| Formula | Symmetry | Method | Result |
|---|---|---|---|
| Cr2W3 | P4/mmm, No. 123 | r2SCAN | unit cell volume (10 atoms) 141.4 Å³ |
| ZnCuO2 | P4mm | rev-vdW-DF2 | unit cell volume 48.34 Å³; number of formula units Z 1 |
| Cs2N2O5 | Ima2, No. 46 | r2SCAN | unit-cell volume (36 atoms) 691.6 Å³ |
| CuSe | P63/mmc, No. 194 | PBEsol | volume of the unit cell (Z = 2) 67.89 Å³ |
| Zn6S4SeTe | P3m1, No. 156 | PET-OMat-S (machine-learned potential) | volume of the conventional unit cell (Z = 1) 266.5 Å³ |
| Al2Pt3Ti3 | P63/mcm, No. 193 | PBE | unit cell volume (Z = 2) 257.1 Å³; volume per atom 16.07 Å³ |
| fct PtFe | - | PET-OMat-S (machine-learned potential) | volume of the conventional unit cell (Z = 1) 26.02 Å³ |
| Pd2Si | Fm-3m, No. 225 | AM05 | volume of the conventional unit cell 180.7 Å³; number of atoms in the cell 12 |
| SrBF5 | Pmn21, No. 31 | r2SCAN | volume of the conventional unit cell (Z = 2) 165.4 Å³ |
| Nb6InPb | Pm-3 | PBEsol | unit cell volume (8 atoms) 147.2 Å³ |
| InGaNBi | Pm, No. 6 | r2SCAN | conventional cell volume 177.8 Å³; number of atoms in the cell 8 |
| Cd4P2Se | P-6m2, No. 187 | PBEsol | unit-cell volume 189.2 Å³; number of formula units Z 1; volume per atom 27.03 Å³ |
| Sc2OSeTe | R3m | PBEsol | volume of the conventional unit cell (hexagonal axes) 285.7 Å³; number of formula units Z 3 |
| Al4PAs2Sb | Cm, No. 8 | PET-MAD-S 1.6+D3(BJ) (machine-learned potential) | volume of the unit cell 375.6 Å³; number of atoms in the cell 16 |
| Mg4La2IrRh | Amm2 | PBEsol | volume of the conventional unit cell 357.3 Å³; number of atoms in the cell 16 |
| Cs3SO4H | P-43m, No. 215 | r2SCAN | unit-cell volume 213.7 Å³; number of atoms in the cell 9 |
| Ga4PAs3 | Amm2 | rSCAN | volume of the unit cell (16 atoms) 353.7 Å³ |
| TiP | I41md, No. 109 | SOGGA11 | unit-cell volume (8 atoms) 130.3 Å³ |
| BiCaBaBr | R-3m, No. 166 | PET-MAD-S 1.6 (machine-learned potential) | conventional cell volume (hexagonal axes, 24 atoms) 955.7 Å³ |
| Sr2CrWO6 | I4/m | r2SCAN+U+rVV10 | conventional cell volume (20 atoms) 251.8 Å³ |
| CsCl-type AlRu | - | r2SCAN | volume of the conventional unit cell (2 atoms) 26.53 Å³ |
| Sc3SbTe | Pnma, No. 62 | PBEsol | volume of the unit cell 468.0 Å³; number of atoms in the cell 20 |
| LaCuSb2 | P4/nmm | BLYP | cell volume 218.6 Å³; number of atoms in the cell 8; volume per atom 27.33 Å³ |
| GaZnAgTe3 | I-42d, No. 122 | r2SCAN | unit cell volume 1438 Å³; number of formula units Z 8 |